Computed values

BiIr₂O₆ (112̄0) (P3̄1m, no. 162), film thickness 7.9 Å / HISS (remark: not the ground state; doubtful: it includes the strain energy of another functional's geometry) / surface energy per unit area 1.12 J/m^2
Ca2TiO4 (I4/mmm), (101) surface / r2SCAN meta-GGA (remark: perhaps lowered by a distortion) / surface energy per unit area 0.97 J/m^2